DFT results

formula, space group, functional, remark, result
InAsS3, "Pnma, no. 62", r2SCAN+rVV10, -, second-order elastic constant C44 17.7 GPa; second-order elastic constant C55 10.2 GPa; second-order elastic constant C66 28.5 GPa
CdAlSbSe, "R3m, no. 160", r2SCAN+rVV10, -, second-order elastic constant C11 90.6 GPa; second-order elastic constant C12 37.3 GPa; second-order elastic constant C13 33.8 GPa; second-order elastic constant C33 102 GPa; second-order elastic constant C44 19.7 GPa; second-order elastic constant C14 -7.8 GPa
SrCuAl3, "I4mm, no. 107", DFT-r2SCAN, -, second-order elastic constant C11 135 GPa; second-order elastic constant C12 15.2 GPa; second-order elastic constant C13 50.4 GPa; second-order elastic constant C33 105 GPa; second-order elastic constant C44 55.0 GPa; second-order elastic constant C66 43.3 GPa
Sr5Mn2N6, "C2/c, no. 15", DFT-r2SCAN, -, second-order elastic constant C46 -7.0 GPa
TiMnRuGe, "I-4m2, no. 119", DFT-r2SCAN, -, second-order elastic constant C11 258 GPa; second-order elastic constant C12 103 GPa; second-order elastic constant C13 156 GPa; second-order elastic constant C33 185 GPa; second-order elastic constant C44 99.6 GPa; second-order elastic constant C66 74.3 GPa
Rb2Te5, "C2/m, no. 12", r2SCAN+rVV10, -, second-order elastic constant C11 29.6 GPa; second-order elastic constant C12 14.4 GPa; second-order elastic constant C13 15.4 GPa; second-order elastic constant C22 29.1 GPa; second-order elastic constant C23 7.0 GPa; second-order elastic constant C33 33.8 GPa
Mo2CrFe3, R-3m, DFT-r2SCAN, -, second-order elastic constant C11 324 GPa; second-order elastic constant C12 132 GPa; second-order elastic constant C13 90.3 GPa; second-order elastic constant C33 272 GPa; second-order elastic constant C44 82.2 GPa; second-order elastic constant C14 26.4 GPa
K6InF12, "R-3, no. 148", DFT-r2SCAN, -, second-order elastic constant C15 0.6 GPa
Mg4Ir3Zn, I4/mmm, DFT-r2SCAN, -, second-order elastic constant C11 250 GPa; second-order elastic constant C12 36.9 GPa; second-order elastic constant C13 103 GPa; second-order elastic constant C33 182 GPa; second-order elastic constant C44 95.4 GPa; second-order elastic constant C66 29.4 GPa
BaGa2, "Imma, no. 74", DFT-r2SCAN, -, second-order elastic constant C44 36.4 GPa; second-order elastic constant C55 34.2 GPa; second-order elastic constant C66 39.1 GPa
PdIn2Ga3, P63/mmc, DFT-r2SCAN, -, second-order elastic constant C11 89.1 GPa; second-order elastic constant C12 64.8 GPa; second-order elastic constant C13 55.1 GPa; second-order elastic constant C33 116 GPa; second-order elastic constant C44 24.2 GPa
NbCoRh, "Cmcm, no. 63", DFT-r2SCAN, -, second-order elastic constant C11 303 GPa; second-order elastic constant C12 165 GPa; second-order elastic constant C13 183 GPa; second-order elastic constant C22 297 GPa; second-order elastic constant C23 161 GPa; second-order elastic constant C33 271 GPa
FeV(P2O7)2, "P1, no. 1", r2SCAN+U, -, second-order elastic constant C44 65.3 GPa; second-order elastic constant C55 59.0 GPa; second-order elastic constant C66 33.0 GPa; second-order elastic constant C14 -3.2 GPa; second-order elastic constant C15 2.7 GPa; second-order elastic constant C16 23.0 GPa
Sr4AuZn3, "Pmm2, no. 25", DFT-r2SCAN, -, second-order elastic constant C44 13.1 GPa; second-order elastic constant C55 15.5 GPa; second-order elastic constant C66 10.3 GPa
La3Cu4Zn4, "Immm, no. 71", DFT-r2SCAN, -, second-order elastic constant C11 83.1 GPa; second-order elastic constant C12 51.7 GPa; second-order elastic constant C13 58.6 GPa; second-order elastic constant C22 112 GPa; second-order elastic constant C23 65.6 GPa; second-order elastic constant C33 108 GPa
La2Ir4Ga3Sb, "P-4m2, no. 115", DFT-r2SCAN, -, second-order elastic constant C11 195 GPa; second-order elastic constant C12 113 GPa; second-order elastic constant C13 118 GPa; second-order elastic constant C33 212 GPa; second-order elastic constant C44 36.1 GPa; second-order elastic constant C66 34.3 GPa
MgGa9Al2, "P4/mmm, no. 123", DFT-r2SCAN, elastically unstable, second-order elastic constant C11 63.4 GPa; second-order elastic constant C12 66.7 GPa; second-order elastic constant C13 54.5 GPa; second-order elastic constant C33 74.5 GPa; second-order elastic constant C44 12.4 GPa; second-order elastic constant C66 10.0 GPa
C8H8Cu3Na2O16, "P-1, no. 2", r2SCAN+rVV10, -, second-order elastic constant C45 0.4 GPa; second-order elastic constant C46 2.1 GPa; second-order elastic constant C56 0.5 GPa
farringtonite-type MgCo2(PO4)2, -, r2SCAN+U, -, second-order elastic constant C44 44.4 GPa; second-order elastic constant C55 34.4 GPa; second-order elastic constant C66 35.0 GPa; second-order elastic constant C15 -3.3 GPa; second-order elastic constant C25 4.9 GPa; second-order elastic constant C35 -14.2 GPa
Th2Mn12P7, "P-6, no. 174", DFT-r2SCAN, -, second-order elastic constant C11 194 GPa; second-order elastic constant C12 37.3 GPa; second-order elastic constant C13 55.9 GPa; second-order elastic constant C33 172 GPa; second-order elastic constant C44 87.0 GPa
BaMg4Sn8, I4/mmm, DFT-r2SCAN, -, second-order elastic constant C11 53.0 GPa; second-order elastic constant C12 43.2 GPa; second-order elastic constant C13 35.7 GPa; second-order elastic constant C33 59.6 GPa; second-order elastic constant C44 2.6 GPa; second-order elastic constant C66 9.1 GPa
TiVSe4, "P2/m, no. 10", r2SCAN+rVV10, -, second-order elastic constant C46 4.5 GPa
YCuGa, C2/m, DFT-r2SCAN, -, second-order elastic constant C44 46.7 GPa; second-order elastic constant C55 46.0 GPa; second-order elastic constant C66 61.2 GPa; second-order elastic constant C15 -0.6 GPa; second-order elastic constant C25 18.1 GPa; second-order elastic constant C35 1.9 GPa
Rb2CuTaS4, "Fddd, no. 70", r2SCAN+rVV10, -, second-order elastic constant C44 5.5 GPa; second-order elastic constant C55 5.2 GPa; second-order elastic constant C66 17.2 GPa
fluorpyromorphite (Pb5(PO4)3F), -, DFT-r2SCAN, -, second-order elastic constant C11 115 GPa; second-order elastic constant C12 52.1 GPa; second-order elastic constant C13 52.1 GPa; second-order elastic constant C33 118 GPa; second-order elastic constant C44 23.2 GPa
Ba8GaSn2, "C2/m, no. 12", DFT-r2SCAN, -, second-order elastic constant C46 -0.9 GPa
ZrSeS, "P3m1, no. 156", r2SCAN+rVV10 and r2SCAN, -, second-order elastic constant C11 130 GPa; second-order elastic constant C12 26.9 GPa; second-order elastic constant C13 9.0 GPa; second-order elastic constant C33 36.9 GPa; second-order elastic constant C44 10.3 GPa; second-order elastic constant C14 -3.0 GPa
C16H12AgClN2O4S, "P-1, no. 2", r2SCAN+rVV10, -, second-order elastic constant C44 4.3 GPa; second-order elastic constant C55 7.1 GPa; second-order elastic constant C66 2.7 GPa; second-order elastic constant C14 -1.8 GPa; second-order elastic constant C15 -3.2 GPa; second-order elastic constant C16 -1.2 GPa
C7H8N2O3S, "P-1, no. 2", r2SCAN+rVV10, -, second-order elastic constant C11 31.2 GPa; second-order elastic constant C12 15.2 GPa; second-order elastic constant C13 15.6 GPa; second-order elastic constant C22 43.6 GPa; second-order elastic constant C23 11.8 GPa; second-order elastic constant C33 29.8 GPa
Mg3Hf2ZrN6, C2/m, DFT-r2SCAN, -, second-order elastic constant C11 463 GPa; second-order elastic constant C12 100 GPa; second-order elastic constant C13 65.5 GPa; second-order elastic constant C22 463 GPa; second-order elastic constant C23 65.7 GPa; second-order elastic constant C33 376 GPa
CaZnP2O7, P21/c, DFT-r2SCAN, -, second-order elastic constant C46 -6.8 GPa
LaYS2F2, P4mm, DFT-r2SCAN, -, second-order elastic constant C11 172 GPa; second-order elastic constant C12 70.2 GPa; second-order elastic constant C13 77.2 GPa; second-order elastic constant C33 157 GPa; second-order elastic constant C44 49.5 GPa; second-order elastic constant C66 64.1 GPa